{"formula": "VW4C5", "sg": "P-6m2", "xc": "r2SCAN", "formation energy from the elements [eV atom⁻¹]": -0.2}
{"formula": "GdB3O6", "sg": "C2/c", "case": "U: 5, valence: 3", "xc": "r2SCAN+U, with Gd³⁺ and U = 5 eV", "r2SCAN+U band gap including 4f electrons [eV]": 6.02}